First-principles data

r2SCAN meta-GGA gives Fe₅Co₄Ge (C2/m, #12) an energy above hull of 13 meV/atom, a cohesive energy of 4.79 eV/atom, a states at Fermi level of 0.30 per eV per atom, an unenhanced Sommerfeld coefficient of 7.1 mJ/(mol K²) and a density of 8.45 g/cm³.

r2SCAN meta-GGA predicts that Sc₂AgSn₃ (C2/c, #15) has an energy above hull of 104 meV/atom, a cohesive energy of 3.83 eV/atom, a states at Fermi level of 0.53 per eV per atom, an unenhanced Sommerfeld coefficient of 7.50 mJ/(mol K²), a density of 6.87 g/cm³ and a formation energy with spin-orbit coupling of -0.382 eV/atom.

r2SCAN meta-GGA gives Ca2Pt3GeSi4 (P-4m2) an energy above hull of 47 meV/atom, a cohesive energy of 5.20 eV/atom, a states at Fermi level of 0.38 per eV per atom, an unenhanced Sommerfeld coefficient of 8.9 mJ/(mol K²), a density of 7.98 g/cm³ and a formation energy with spin-orbit coupling of -0.812 eV/atom.

r2SCAN meta-GGA predicts that SrIn₅Ga (P4/mmm, #123) has an energy above hull of 90 meV/atom, a cohesive energy of 2.59 eV/atom, a states at Fermi level of 0.37 per eV per atom, an unenhanced Sommerfeld coefficient of 6.16 mJ/(mol K²) and a density of 6.42 g/cm³.

r2SCAN meta-GGA predicts that HfNiPd (I4mm, #107) has an energy above hull of 100 meV/atom, a cohesive energy of 5.61 eV/atom, a states at Fermi level of 0.68 per eV per atom, an unenhanced Sommerfeld coefficient of 4.80 mJ/(mol K²), a density of 12.36 g/cm³ and a formation energy with spin-orbit coupling of -0.575 eV/atom.

r2SCAN meta-GGA gives Y₅MgAu₄ (P4/mmm, #123) an energy above hull of 62 meV/atom, a cohesive energy of 4.36 eV/atom, a states at Fermi level of 0.62 per eV per atom, an unenhanced Sommerfeld coefficient of 14.7 mJ/(mol K²), a density of 8.70 g/cm³ and a formation energy with spin-orbit coupling of -0.778 eV/atom.

r2SCAN meta-GGA gives Y₃Mg₃PdCu₂ (P6̄2m, #189) an energy above hull of 18 meV/atom, a cohesive energy of 3.62 eV/atom, a states at Fermi level of 0.97 per eV per atom, an unenhanced Sommerfeld coefficient of 20.70 mJ/(mol K²) and a density of 4.91 g/cm³.

r2SCAN meta-GGA predicts that BaMgAu₂Al (I4̄m2, #119) has an energy above hull of 18 meV/atom, a cohesive energy of 3.49 eV/atom, a states at Fermi level of 0.47 per eV per atom, an unenhanced Sommerfeld coefficient of 5.55 mJ/(mol K²), a density of 8.03 g/cm³ and a formation energy with spin-orbit coupling of -0.673 eV/atom.

r2SCAN meta-GGA gives Ni₂Zn₂Ga (C2/m, #12) an energy above hull of 63 meV/atom, a cohesive energy of 3.26 eV/atom, a states at Fermi level of 0.28 per eV per atom, an unenhanced Sommerfeld coefficient of 3.35 mJ/(mol K²) and a density of 8.64 g/cm³.

r2SCAN meta-GGA predicts that BaCu2Si (R-3m) has an energy above hull of 0.0 meV/atom, a cohesive energy of 3.92 eV/atom, a states at Fermi level of 0.41 per eV per atom, an unenhanced Sommerfeld coefficient of 3.84 mJ/(mol K²) and a density of 5.72 g/cm³.

r2SCAN meta-GGA predicts that SrIrIn (Pnma, #62) has an energy above hull of 51 meV/atom, a cohesive energy of 4.22 eV/atom, a states at Fermi level of 0.42 per eV per atom, an unenhanced Sommerfeld coefficient of 2.94 mJ/(mol K²), a density of 9.18 g/cm³ and a formation energy with spin-orbit coupling of -0.424 eV/atom.

r2SCAN meta-GGA predicts that La₂IrS₅ (Pbam, #55) has an energy above hull of 104 meV/atom, a cohesive energy of 5.38 eV/atom, a states at Fermi level of 0.41 per eV per atom, an unenhanced Sommerfeld coefficient of 7.76 mJ/(mol K²), a density of 6.11 g/cm³ and a formation energy with spin-orbit coupling of -1.671 eV/atom.